First-principles data

* VSn₃S₇Se [#156]: rVV10 cell volume 272.3 Å³, number of formula units Z 1
* Ba₂PbSnO₆ [#123]: SevenNet-0 (machine-learned potential) unit cell volume (Z = 1) 156.1 Å³, volume per atom 15.61 Å³